Compound & Space group & System & Functional & Remark & Result \\
\hline
V9Ti2Re & Cmmm & +3% biaxial strain in the (010) plane & PET-OMat-S (machine-learned potential) & - & frequency of the lowest Γ-point optical mode (negative values denote imaginary frequencies) 121.9 cm⁻¹ \\
AlGa2BiSe6 & C2/c, #15 & - & r2SCAN+rVV10 & - & modulus of rigidity (G) 7.8 GPa; Young's modulus E 20.6 GPa; Poisson ratio 0.32; density 4.95 g/cc; bulk modulus −V(∂P/∂V) 17.0 GPa; A^U 3.2 \\
Pt(111) on TiO2-ended BaTiO3(001) (cubic perovskite structure) & - & - & r2SCAN+rVV10 & - & interfacial spacing d 2.24 Å \\
Sn9TiO20 & C2/m, #12 & (10-1) facet, terminated by 5 O, with TiSn9O10 beneath, from the bulk band edges & HSE06 hybrid DFT & - & surface ionization potential (IP) 8.87 eV \\
Zr2I5Cl & Amm2 & Te substituting for I (site 2 of 3), 5% Te & DFT-LDA & doubtful & total spin magnetic moment of the cell 0.001 Bohr magnetons; largest atomic spin magnetic moment 0.001 Bohr magnetons \\
HfCrAs2 & P-3m1, #164 & (0001)-plane biaxial strain: -1% & N12 & - & magnetic moment 0.00 μB per atom \\
SnCu4Sc & F-43m, #216 & neutral scandium-site vacancy (VSc), scandium chemical potential at its upper limit & r2SCAN meta-GGA & - & formation energy before geometry optimization 0.87 eV; total moment difference (final − initial) 0.0 Bohr magnetons \\
Ni2WTiSi2 & P21/m, #11 & (010) facet, t_film = 3.6 Å & DFT (PBEsol) & - & E_vac − E_F 4.63 eV \\
AuPt6Ni & P4/mmm, #123 & - & r2SCAN meta-GGA & - & nickel 3d occupation number per atom 8.7; barycentre of the filled part of the Ni 3d band referenced to the Fermi energy -2.10 eV; platinum 5d occupation number per atom 9.0; barycentre of the filled part of the Pt 5d band referenced to the Fermi energy -3.34 eV; gold 5d occupation number per atom 9.7; barycentre of the filled part of the Au 5d band referenced to the Fermi energy -4.44 eV \\
B-type Sc2O3 & C2/m & - & r2SCAN meta-GGA & - & vibrational free energy at 50 K 69 meV/atom; vibrational free energy at 100 K 68 meV/atom; vibrational free energy at 200 K 61 meV/atom; vibrational free energy at 298 K 48 meV/atom; vibrational free energy at 600 K -30 meV/atom; vibrational free energy at 1000 K -188 meV/atom \\
H3O5LiS & Pna21, #33 & - & r2SCAN meta-GGA & - & low-frequency dielectric constant 6.1 \\
Pd2PtHf & P4/mmm, #123 & - & HSE06 hybrid DFT & doubtful: it includes the strain energy of another functional's geometry & ΔH_f -1.13 eV atom⁻¹ \\
cubic antiperovskite Ca3GeO & - & - & SevenNet-l3i5+D3(BJ) (machine-learned potential) & - & ΔH_f -1.67 eV atom⁻¹ \\
Sc2Y2La & P4/mbm, #127 & - & r2SCAN meta-GGA & - & scandium 3d occupation number per atom 1.6; barycentre of the filled part of the Sc 3d band referenced to the Fermi energy -0.80 eV \\
Al4FeY2Ge2 & I4/mmm, #139 & - & r2SCAN meta-GGA & - & largest sphere-integrated spin magnetic moment 1.18 Bohr magnetons \\
ZnCdMg2Se4 & I-42m, #121 & zinc-site vacancy (VZn) & r2SCAN+rVV10 with HSE06 band edges & further charges may be stable & PL FWHM (300 K, electron capture, initial charge -1) 0.38 eV \\
VSr2N3 & Cmce, #64 & holes & r2SCAN with spin–orbit coupling & - & Seebeck coefficient α for a doping density of 1e+18/cm³ at 300 K 606 μV/K; Seebeck coefficient α for a doping density of 1e+19/cm³ at 300 K 408 μV/K; Seebeck coefficient α for a doping density of 1e+20/cm³ at 300 K 216 μV/K; Seebeck coefficient α for a doping density of 1e+21/cm³ at 300 K 54 μV/K \\
CaGeTe2 & Pm, #6 & - & r2SCAN and r2SCAN+rVV10 & - & low-frequency dielectric constant 25.5 \\
Co5NbTi4 & P4/mmm, #123 & - & DFT-LDA & - & density of states within about 0.2 eV of the Fermi energy 1.441 states/eV per atom; largest atomic spin magnetic moment 0.023 Bohr magnetons \\
Sc0.5Y0.5B12 & Fm-3m, #225 & random mixed crystal & r2SCAN meta-GGA & - & atomic volume 7.9 Å^3/atom \\
ZnBa2Si2O7 & C2/c, #15 & manganese on the zinc site (MnZn), at the chemical potential limit most favorable to the defect & r2SCAN with HSE06 band edges & further charges may be stable & ΔE_f(q = +3) with the Fermi energy at the VBM -2.80 eV; ΔE_f(q = +2) with the Fermi energy at the VBM -3.07 eV; ΔE_f(q = +1) with the Fermi energy at the VBM -2.29 eV; ΔE_f(q = -1) with the Fermi energy at the VBM 6.27 eV \\
AgPd2Gd & P4/mmm, #123 & - & r2SCAN meta-GGA & - & maximum local moment m_max 7.04 Bohr magnetons; magnetization 0.00 T; abs(P(E_F)) 0.00 %; min(E_non-FM) − E_FM -11 meV per magnetic atom \\
ZrIn2ZnN4 & I-4, #82 & - & DFT (PBEsol) & - & ΔH_f -0.42 eV atom⁻¹ \\
Magnéli phase V9O17 & - & - & r2SCAN+U & - & computed E_gap 0.06 eV \\
Ga2Pd5LaCa & P4/mmm, #123 & - & r2SCAN meta-GGA & metallic, and in good metals electrons carry most of the heat & B/G 2.80; longitudinal wave velocity 4.22 km/s; shear-wave speed c_s 2.07 km/s; Debye velocity 2.33 km/s; T_D 261 K; κ_min 0.66 W/m-K \\
ScAl3N4 & Cm & Mg on Sc's site, in the growth that favours it most & r2SCAN with HSE06 band edges & - & ΔE_f(q = -1) with the Fermi energy at the VBM 2.07 eV \\
delafossite CoPdO2 & R-3m, #166 & uniaxial [1-100] strain of +1.5% & r2SCAN meta-GGA & - & frequency of the lowest Γ-point optical mode (negative values denote imaginary frequencies) 161.7 cm⁻¹ \\
calcite-type ScBO3 & R-3c & holes & HSE06 with spin–orbit coupling & - & highest power factor normalised by the relaxation time at 300 K 40 ×10¹⁰ W/(m K² s); highest power factor normalised by the relaxation time at 600 K 55 ×10¹⁰ W/(m K² s); highest power factor normalised by the relaxation time at 900 K 59 ×10¹⁰ W/(m K² s) \\
ZnSrO2 & R-3m, #166 & (10-10)-plane biaxial strain: +1% & r2SCAN+D4 & - & low-frequency dielectric constant 6.6 \\
GdMgAlO4 & P21/c & interstitial H & r2SCAN meta-GGA & may include the filling of a band & binding energy of an extra hydrogen atom to the host lattice -2.18 eV \\
VF4 & P21/c, #14 & - & r2SCAN+U+rVV10 & - & average Bader volume of V 6.6 Å³; average Bader volume of F 13.4 Å³ \\
Janus SnSeS & P3m1 & - & r2SCAN and r2SCAN+rVV10 & - & low-frequency dielectric constant 14.9 \\